DFT results

Q: What does PBEsol give for CaCdPH (space group P63mc)?
A: The unit cell volume is 146.6 Å³, the number of atoms in the cell is 8 and the volume per atom is 18.32 Å³.

Q: What does r²SCAN+D3(BJ)+SOC give for C28H10F8Se4 (space group P21/c)?
A: The unit cell volume (Z = 2) is 1168 Å³ and the volume per atom is 11.68 Å³.

Task: estimate the r²SCAN result for La5O9Sc (space group Cm).
Answer: unit cell volume (30 atoms) 478.8 Å³

Task: estimate the PBE result for BaSrTi2O6 (space group Amm2).
Answer: unit cell volume 257.4 Å³ and number of atoms in the cell 20

Task: estimate the r²SCAN result for GeSeTi (space group P4/nmm).
Answer: unit cell volume 102.5 Å³ and number of formula units Z 2

Task: estimate the PBE result for BrCl2Er3O3 (space group C2/m).
Answer: unit cell volume (Z = 4) 769.7 Å³

Task: estimate the PBEsol result for AsSbSc2Se6 (space group Pm).
Answer: unit cell volume (10 atoms) 249.9 Å³

Task: estimate the r²SCAN result for Se3SnTeZn3 (space group R3m).
Answer: unit cell volume (hexagonal axes) 658.4 Å³, number of formula units Z 3 and volume per atom 27.43 Å³

Task: estimate the r²SCAN+rVV10 result for Li2SbAsO4F4 (space group P-1).
Answer: unit cell volume (12 atoms) 120.1 Å³

Q: What does MACE-MPA-0 (machine-learned potential) give for AlCCrMo (space group P63mc)?
A: The unit cell volume is 97.26 Å³, the number of formula units Z is 2 and the volume per atom is 12.16 Å³.

Q: What does PBEsol give for HgMgSe4Zn2 (space group P-4m2)?
A: The unit cell volume is 198.5 Å³, the number of formula units Z is 1 and the volume per atom is 24.81 Å³.

Task: estimate the r²SCAN result for BaGaGeH (space group P3m1).
Answer: unit cell volume (4 atoms) 85.70 Å³

Q: What does r²SCAN give for Lu2In (space group P63/mmc)?
A: The unit cell volume is 155.7 Å³, the number of formula units Z is 2 and the volume per atom is 25.95 Å³.

Task: estimate the PBEsol result for As2In5N3 (space group R3m).
Answer: unit cell volume (hexagonal axes) 597.1 Å³ and number of formula units Z 3

Q: What does r²SCAN give for Zr2RhAu6 (space group C2/m)?
A: The unit cell volume (Z = 2) is 320.6 Å³.

Q: What does r²SCAN+rVV10 give for CaHgI3 (space group P-31m)?
A: The unit cell volume (10 atoms) is 398.8 Å³.